compound  symmetry  theory  remark  result
melt-quenched amorphous Si36.1Al4.5O20.2N39.2  -  r²SCAN+rVV10  a learned potential made the glass  mass density 2.844 g/cc; E 182.089 GPa; mean coordination of the cations 3.996; average bond distance 1.726 angstrom; formation energy E_f -1.627 eV/atom
Pt4CoFeMo2  P4/mmm, tetragonal  r2SCAN meta-GGA  -  ρ 15.66 g/cc; energy relative to competing phases 44 meV per atom; cohesive energy (E_coh) 5.72 eV/atom; Fermi-level density of states 0.45 per eV per atom